NiCuSn2 (Pmma) / DFT (r2SCAN) / conventional cell volume: 141.9 Å³ / number of atoms in the cell: 8
barium copper selenide (Ba₂CuSe₃) (Pnma, no. 62) / DFT (r2SCAN) / cell volume V: 701.8 Å³ / number of atoms in the cell: 24
YRh2Ga2 (P4/nmm) / PET-OMAD-S (machine-learned potential) / cell volume V (10 atoms): 173.8 Å³
cubic AlSb / PET-MAD-S 1.6 (machine-learned potential) / volume of the conventional unit cell (Z = 4): 236.5 Å³
LuVNO (P4/mmm, no. 123) / PET-OMat-S (machine-learned potential) / unit-cell volume (Z = 1): 48.56 Å³ / volume per atom: 12.14 Å³
calcium cobalt oxide (Ca₄CoO₅) (R-3m, no. 166) / r2SCAN+U+rVV10 / unit cell volume (hexagonal axes, 30 atoms): 380.7 Å³
intermetallic Li₂Pt (Fm-3m, no. 225) / DFT-PBE / unit cell volume: 210.1 Å³ / number of formula units Z: 4
intermetallic Zr₂CuAl (I4/mmm, no. 139) / AM05 / unit-cell volume (Z = 2): 141.5 Å³